First-principles data

crystal, symmetry, system, method, remark, result
Bi5Ir2O12, "C2/m, monoclinic", -, r2SCAN, -, transmittance of daylight through a film 10 nm thick 74 %; plasmonic quality −ε1/ε2 at 633 nm 0.00; reflectance at 633 nm 20 %; contrast of the reflectance between polarisations at 633 nm 11 points; mean ε2 of the transitions between bands from 800 to 2500 nm 7.4; mean absorption of a small sphere in water from 700 to 1350 nm 8.7 μm² per μm³
Cs2Li2HfS4, C2/m, -, r2SCAN shifted to the HSE06 gap, -, refractive index at 589 nm (at 5° from c) 2.23; refractive index at 589 nm (nearly perpendicular to the bc plane) 2.36; refractive index at 589 nm (along b) 2.41
Ba2SeH2, "P-3m1, trigonal", at 4 gigapascals, PBEsol, -, lowest optical phonon at the zone centre (negative if imaginary) 80.45 cm⁻¹; mean electronic relative permittivity 4.958; long-wavelength refractive index (mean over directions) 2.227; birefringence (extraordinary less ordinary index) -0.008
LiDyGe, P-62m, -, r2SCAN with spin–orbit coupling, "The undoped crystal's own electrons and holes change the coefficient by 10 μV/K or more up to 10²⁰ per cm³ at 300 K, up to 10²⁰ at 600 K and up to 10²¹ at 900 K, and the second set's often at heavier doping and lower temperature too. Those values, of which some even have their sign reversed, hang on the overlap, and on giving electrons and holes the same relaxation time. r2SCAN can close a real gap. In the DFT code and without spin-orbit coupling, HSE06 gives these bands no gap", undoped conductivity over relaxation time (300 K) 11 ×10¹⁸ per Ω m s; undoped conductivity over relaxation time (600 K) 16 ×10¹⁸ per Ω m s; undoped conductivity over relaxation time (900 K) 22 ×10¹⁸ per Ω m s